monoclinic Ti2Cu (P2_1/m) / PBEsol / V/N 14.7 Å^3/atom
rhombohedral Li2Tl2MgF6 (R-3m) / r2SCAN / V/N 14.3 Å^3/atom